## tetragonal HfV2 (I41/amd, No. 141), spin-paired calculation
DFT (r2SCAN) results
theoretical density: 9.59 g cm⁻³
atomisation energy per atom: 5.17 eV atom⁻¹
N(EF): 2.236 per eV per atom
lab value: HfV2 (Laves C15, Fd-3m): density 9.3 g/cm³

## cubic PdCuBe2 (Fm-3m, No. 225)
DFT (r2SCAN) results
theoretical density: 7.47 g cm⁻³
decomposition energy (negative if stable): 21 meV/atom
atomisation energy per atom: 4.22 eV atom⁻¹
N(EF): 0.29 per eV per atom

## trigonal BaIr2AsP (P31, No. 144)
DFT (r2SCAN) results
theoretical density: 10.11 g cm⁻³
decomposition energy (negative if stable): 28 meV/atom
atomisation energy per atom: 5.36 eV atom⁻¹

## NaMgF3 (I4/mcm)
DFT (r2SCAN) results
theoretical density: 3.06 g cm⁻³
decomposition energy (negative if stable): 20 meV/atom
atomisation energy per atom: 4.58 eV atom⁻¹
lab value: NaMgF3 (neighborite, perovskite type, Pcmn, Pnma): density 3.058 g/cm³ (X-ray density)

## monoclinic CaReN3 (C2/c, No. 15)
DFT (r2SCAN) results
theoretical density: 5.76 g cm⁻³
decomposition energy (negative if stable): -49 meV/atom
atomisation energy per atom: 5.50 eV atom⁻¹

## trigonal zinc perrhenate (ZnRe2O8) (P-3m1, No. 164)
r2SCAN+rVV10 results
theoretical density: 5.54 g cm⁻³
decomposition energy (negative if stable): -90 meV/atom
atomisation energy per atom: 5.42 eV atom⁻¹
lab value: ZnRe2O8 (phase not stated): density 5.46 g/cm³

## tetragonal GaAl3As4 (I-42m, No. 121)
DFT (PBEsol) results
theoretical density: 4.085 g cm⁻³
average nearest-neighbor distance ⟨dNN⟩: 2.458 Å
length of lattice vector a: 5.678 Å
lattice parameter c: 11.36 Å
mean distance between the arsenic site and the 4 closest atoms: 2.459 Å

## alpha-strontium disilicide
DFT (PBE) results
theoretical density: 3.38 g cm⁻³
decomposition energy (negative if stable): -26 meV/atom
atomisation energy per atom: 3.94 eV atom⁻¹
N(EF): 0.206 per eV per atom
lab value: density 3.35 g/cm³ (cubic)

## cubic CaPb (Pm-3m, No. 221)
DFT (r2SCAN) results
theoretical density: 6.82 g cm⁻³
decomposition energy (negative if stable): 23 meV/atom
atomisation energy per atom: 3.09 eV atom⁻¹
N(EF): 0.46 per eV per atom

## hexagonal LaMnGe3 (P63/mmc, No. 194)
DFT (r2SCAN) results
theoretical density: 6.81 g cm⁻³
decomposition energy (negative if stable): 47 meV/atom
atomisation energy per atom: 4.27 eV atom⁻¹
N(EF): 0.42 per eV per atom

## orthorhombic TlGeI2Cl (Cmc21, No. 36)
r2SCAN+rVV10 results
theoretical density: 5.57 g cm⁻³
decomposition energy (negative if stable): 16 meV/atom
atomisation energy per atom: 2.80 eV atom⁻¹

## orthorhombic Rb2PtTe2 (Immm, No. 71)
DFT (r2SCAN) results
theoretical density: 5.83 g cm⁻³
decomposition energy (negative if stable): -50 meV/atom
atomisation energy per atom: 3.31 eV atom⁻¹

## tetragonal Hg7F13 (P4/mmm, No. 123)
DFT (r2SCAN) results
theoretical density: 9.46 g cm⁻³
decomposition energy (negative if stable): 122 meV/atom
atomisation energy per atom: 2.20 eV atom⁻¹
N(EF): 0.11 per eV per atom

## orthorhombic potassium fluoride (KF) (Cmmm, No. 65), spin-paired calculation
r2SCAN+rVV10 results
theoretical density: 2.36 g cm⁻³
atomisation energy per atom: 3.83 eV atom⁻¹
lab value: KF (Fm-3m): cohesive energy 175.8 kcal/mol; KF (NaCl type, Fm-3m): density 2.48 g/cm³ (293 K)

## monoclinic K4Li2HgS4 (C2/m, No. 12)
r2SCAN+rVV10 results
theoretical density: 2.88 g cm⁻³
atomisation energy per atom: 3.04 eV atom⁻¹

## CsCl-type thallium chloride
r2SCAN+rVV10 results
theoretical density: 7.29 g cm⁻³
decomposition energy (negative if stable): -215 meV/atom
atomisation energy per atom: 3.05 eV atom⁻¹
lab value: density 7 g/cm³ (cubic, 293 K), cohesive energy 508 kJ/mol (heats of formation)